intermetallic Pd6In5Sn in Cmmm, No. 65 / r²SCAN / imaginary part of the interband dielectric function at 3 eV: 8.8 / imaginary part of the interband dielectric function at 5 eV: 7.5
MgGeO3 (magnesium metagermanate) in R32, No. 155 / G0W0+BSE / n(589 nm) with excitonic effects: 1.882 [observed: MgGeO3 (phase not stated): refractive index 1.755 (at 589 nm, middle principal value)]
C2H12F6N2O6P2U2 in P-1, No. 2 / r²SCAN+rVV10 / average volume per atom: 9.8 Å^3/atom
SnSi11 in P31m, neutral Si vacancy (site 5 of 5), 36-atom cell / AM05 / calculated gap between the highest occupied and lowest unoccupied levels: 0.000 eV
zirconium tantalum niobium silicide (ZrTaNbSi6) in P2, No. 3 / BLYP / density of states within about 0.2 eV of the Fermi energy: 0.246 states/eV per atom
Cmc21 Si2N2O(010) on P3121 GaAsO4(0001) / r²SCAN+rVV10 with HSE06 band edges / valence band offset of Si2N2O with respect to GaAsO4: 1.67 eV / conduction band offset of Si2N2O with respect to GaAsO4: 3.01 eV
I1 Sm1 Te1 in Pmmn, No. 59 / r²SCAN+rVV10 shifted to the HSE06 gap (remark: 4f levels left out) / calculated onset energy in excess of the band gap E_g: 0.67 eV / E_onset (direct absorption, α = 10/μm): 2.87 eV / absorption coefficient at 589 nm from direct transitions: 0.00 per μm / ideal solar cell efficiency η (thickness L = 0.5 μm, direct absorption): 7.4 %
intermetallic Co2RuGa3 in P4/mmm, No. 123 / r²SCAN / free-carrier plasma frequency: 3.84 eV / square root of the mean-square Fermi velocity: 4.87 ×10⁵ m/s / resistivity–mean free path product (ρλ): 17.4 ×10⁻¹⁶ Ω m² / min. plasma freq.: 3.55 eV / plasma frequency along the direction where it is highest: 3.98 eV / product of resistivity and electron mean free path along the most favourable axis: 16.0 ×10⁻¹⁶ Ω m²
cubic boron nitride, -1.5% [111] uniaxial strain / LDA / calculated E_g: 4.33 eV [observed: unstrained BN (cubic, F-43m): band gap 6.4 eV]
TlDySe2 in R-3m / HSE / intrinsic a-axis conductivity normalised by the relaxation time τ at 900 K: 0.00022 ×10¹⁸ per Ω m s / relaxation-time-normalized electrical conductivity of the undoped crystal parallel to the c axis at 900 K: 0.00035 ×10¹⁸ per Ω m s
intermetallic AgAuNiSn in P3m1, No. 156, under 10 GPa / HSEsol / average volume per atom: 15.7 Å^3/atom
C1 Mn1 O5 in P1, No. 1 / r²SCAN+U+rVV10 / V_zz at the Mn nucleus: 6.01 ×10²¹ V/m² / modulus of the manganese nuclear quadrupole coupling e²Qq/h: 47.9 MHz / frequency of the uppermost Mn NQR line: 14.3 MHz / V_zz at the C nucleus: 2.93 ×10²¹ V/m² / quadrupole asymmetry parameter for carbon: 0.40
intermetallic Sc2Al in P6_3/mmc, No. 194 / r²SCAN (remark: without LO-TO splitting) / highest optical phonon frequency at Γ: 307 1/cm
intermetallic YAu2 in Cmcm, No. 63 / r²SCAN / ρλ along the worst axis: 21.3 ×10⁻¹⁶ Ω m²
bismuth copper oxide (BiCuO2) in P2_1/m, No. 11, 600 K / r²SCAN+rVV10 / phonon frequency below which 50% of the heat is carried: 37 1/cm / phonon frequency below which 90% of the heat is carried: 140 1/cm
amorphous Sn59Al25Ga16 oxide / r²SCAN+rVV10 (remark: a learned potential made the glass) / Cahill-Pohl lower limit to the thermal conductivity at 300 K: 1.1 W/mK / high-T Cahill-Watson-Pohl minimum thermal conductivity: 1.2 W/mK / speed of sound (longitudinal): 5.70 km s⁻¹ / v_T: 2.98 km s⁻¹